r2SCAN+U predicts that YCrO3 (R-3c) has a density-of-states mass of conduction electrons of 6.4 m_0, a conduction band effective density of states Nc at 300 K of 4.1e+20 cm^-3, an energy of the next same-spin conduction band above the lowest conduction band of 0.00 eV, an effective hole mass of 3.5 m_0, a mdh* of 8.0 m_0 and a NV (300 K) of 5.6e+20 cm^-3.